monoclinic In(NO<sub>3</sub>)<sub>3</sub> in #9 by r2SCAN => energy spacing of the two uppermost valence bands 0.07 eV
orthorhombic PbO in #62, (100)-plane biaxial strain: -3% by rVV10 (remark: without LO-TO splitting) => maximum zone-center phonon frequency (no LO-TO splitting) 470 1/cm
rhombohedral Ba<sub>6</sub>MoWO<sub>12</sub> in #148 by TPSSh (remark: doubtful: it includes the strain energy of another functional's geometry) => mixing enthalpy with respect to R-3 Ba<sub>3</sub>MoO<sub>6</sub> and R-3 Ba<sub>3</sub>WO<sub>6</sub> 1.006 meV atom⁻¹
trigonal SnGe<sub>4</sub>Si in #156 by PET-OMAD-S (machine-learned potential) => wavenumber of the lowest-lying optical phonon at the Brillouin zone centre (negative if imaginary) 40.40 1/cm, isotropic average of the lattice thermal conductivity tensor at room temperature 15.19 W/(m·K), κ<sub>L</sub> perpendicular to c at room temperature 17.41 W/(m·K), κ<sub>L</sub>,c(300 K) 10.77 W/(m·K), mean κ<sub>lat</sub> of the monoisotopic crystal at room temperature 16.30 W/(m·K)
orthorhombic Ba<sub>3</sub>TiSb<sub>3</sub> in #64 by r²SCAN+rVV10 => formation energy relative to the convex hull 47 meV atom⁻¹, crystal binding energy relative to isolated atoms 3.96 eV/atom, density ρ 5.04 g/cm^3, ΔH<sub>f</sub> (incl. SOC) -1.102 eV/atom
orthorhombic Zr<sub>2</sub>HgN in #63 by r2SCAN => density ρ 9.790 g/cm^3, average nearest-neighbor distance 2.399 Å, lattice parameter a 3.293 Å, b-axis length 17.89 Å, unit cell dimension c 4.571 Å, avg. NN distance at the Hg site (2 neighbors) 2.825 Å
Ru6CuIr2Co6 in Cm by GAM (remark: not the ground state) => average DOS within approximately ±0.4 eV of the Fermi level 1.308 states/eV per atom, DOS spin polarization near E<sub>F</sub> -16.54 %, largest local spin magnetic moment μ<sub>spin</sub> 1.803 μB
HfO<sub>2</sub>, interstitial S diffusion, polar orthorhombic, charge state -2 by r2SCAN (remark: this method missed its lab check) => migration energy along the [0 0 1] direction 1.16 eV
orthorhombic Mg<sub>7</sub>CrMo<sub>16</sub>O<sub>32</sub> in #23 by r²SCAN+U => mean atomic volume 12.2 Å3/atom
rhombohedral Ca<sub>4</sub>ScNb<sub>3</sub>N<sub>8</sub> in #166 by r2SCAN => average net Bader charge per Ca atom 1.39 e, average net Bader charge per Sc atom 1.87 e, average net Bader charge per Nb atom 2.25 e, average net Bader charge per N atom -1.77 e
rhombohedral SrCa<sub>2</sub>WO<sub>6</sub> in #148 by r2SCAN => effective hole mass parallel to the ab plane 3.5 mₑ, m<sub>h</sub>* along c 4.1 mₑ
tetragonal Li<sub>3</sub>ZnAl<sub>2</sub> in #141, spin-orbit: if heavy by r²SCAN with the coupling to phonons => r2SCAN electronic specific heat coefficient γ, including any spin-orbit correction 3.34 mJ/(mol K²)
triclinic C<sub>13</sub>H<sub>11</sub>N<sub>3</sub>O<sub>2</sub>Os in #2, 189Os Mössbauer spectrum by r²SCAN+rVV10 => Os IS (vs. 189Ir source) -0.17 mm/s
La5P4O in I4 by r²SCAN+rVV10 => elastic stiffness C16 -11.5 GPa
monoclinic NiV<sub>4</sub>S<sub>8</sub> in #12 by HSE06 => calculated band-gap energy 1.21 eV
YAs/Ge(111) Schottky junction by r²SCAN with HSE06 band edges (remark: this method failed its lab check) => electron Schottky barrier 0.03 eV, hole Schottky barrier 0.63 eV
tetragonal CaSbSe<sub>2</sub>F in #129 by r²SCAN+rVV10 => plasmonic quality factor −ε<sub>1</sub>/ε<sub>2</sub> at 633 nm 0.39, percentage of solar radiation absorbed by an opaque slab 49 %, hyperbolic spectral bandwidth Δ(ħω) 0.40 eV, interband ε<sub>2</sub> averaged over 800–2500 nm 33
Ac(BH4)3 in Fm-3c by r2SCAN => ⟨V<sub>Bader</sub>⟩(Ac) 23.2 Å^3, ⟨V<sub>Bader</sub>⟩(B) 3.7 Å^3, ⟨V<sub>Bader</sub>⟩(H) 10.8 Å^3
trigonal RbPbIrH<sub>6</sub> in #156 by PBEsol => wavenumber of the lowest-lying optical phonon at the Brillouin zone centre (negative if imaginary) 58.26 1/cm, direction-averaged optical dielectric constant 5.403, direction-averaged n(0) 2.325, birefringence (n<sub>e</sub> − n<sub>o</sub>) -0.567
hexagonal MoZr<sub>3</sub>Nb<sub>2</sub>N<sub>6</sub> in #187 by r2SCAN => ρ(300 K) 74.8 μΩ·cm
C32H30O8S2 in P-1 by HISS (remark: doubtful: the k-points may have missed a band edge, or a crossing of bands) => hole effective mass (harmonic mean over directions) 5.580 mₑ
Ce1 F6 Fr3 in C2/m, #12 by r²SCAN+U => electron effective mass m* along a direction tilted 6° from the reciprocal axis a* 0.41 mₑ, electron effective mass along [010] 0.43 mₑ, electron effective mass along a direction 6° from [001] 0.50 mₑ
orthorhombic SrAgAl<sub>2</sub>Si in #44 by r2SCAN => real part of the relative permittivity at 633 nm 6.8, imaginary part of the relative permittivity at 633 nm 19
trigonal CaMgCu<sub>2</sub>P<sub>2</sub> in #164 by r2SCAN => mean atomic volume 16.7 Å3/atom
monoclinic Ge<sub>5</sub>Te<sub>6</sub> in #12 by r²SCAN+rVV10 => worst-axis resistivity scaling figure of merit ρ<sub>0</sub> × λ 21.8 ×10⁻¹⁶ Ω m²
monoclinic MgCo<sub>3</sub>MnO<sub>8</sub> in #5, T/K = 300 by r²SCAN+U => κ<sub>L</sub> ∥ a (within one 100 nm grain) 20 W/(m·K), phonon thermal conductivity in the b direction inside one 100 nm grain 21 W/(m·K), intragranular κ<sub>lat</sub> along the c axis (grain size 100 nm) 12 W/(m·K)
zircon-type TmPO<sub>4</sub> (100) surface, O-terminated, with TmPO<sub>2</sub> beneath by r2SCAN => E<sub>surf</sub> 0.82 J/m²
triclinic CuSnOF<sub>7</sub> in #2 by r²SCAN+rVV10 => density ρ 4.37 g/cm^3, energy above the convex hull of competing phases 20 meV atom⁻¹, crystal binding energy relative to isolated atoms 3.67 eV/atom
LiNi4O5 in C2/m by r2SCAN (remark: the magnetic order is undecided) => maximum local moment m<sub>max</sub> 1.60 μB, J<sub>s</sub> 0.13 T, magnitude of the spin polarisation of the Fermi-level density of states 75 %, energy of the lowest non-ferromagnetic order relative to the ferromagnetic state -110 meV per magnetic atom
FeInCr2O8 in C2/m by r²SCAN+U => formation energy relative to the convex hull 88 meV atom⁻¹, density ρ 4.39 g/cm^3
AgGeNd$_{3}$Se$_{7}$ in No. 173 by r2SCAN => mean atomic volume 25.4 Å3/atom
trigonal Ca<sub>2</sub>YS<sub>3</sub> in #164 by r²SCAN+rVV10 => bulk elastic modulus 75 GPa